Computed values

SrTiO3 in #38 by LDA (remark: doubtful) -> unit cell volume 115.3 Å³, number of formula units Z 2, volume per atom 11.53 Å³
BaSr2S3 in Immm by rev-vdW-DF2 -> unit cell volume 355.1 Å³, number of atoms in the cell 12, volume per atom 29.59 Å³
K2PdI6 in #87 by r2SCAN+rVV10 -> unit cell volume 656.8 Å³, number of formula units Z 2, volume per atom 36.49 Å³
Lu3SnNb3WO16 in #3 by r²SCAN -> unit cell volume (24 atoms) 294.0 Å³, volume per atom 12.25 Å³
CsNiGe in Pnma by r²SCAN -> unit cell volume 384.5 Å³, number of atoms in the cell 12
Hg4Zn5CdS6Te4 in Cm by SevenNet-0 (machine-learned potential) -> unit cell volume (40 atoms) 1080 Å³
ordered Cd0.25Zn0.75O in #156 by PBEsol -> unit cell volume 101.8 Å³, number of atoms in the cell 8
Ba4Au2BiP in #47 by HSE06 -> unit cell volume 267.5 Å³, number of atoms in the cell 8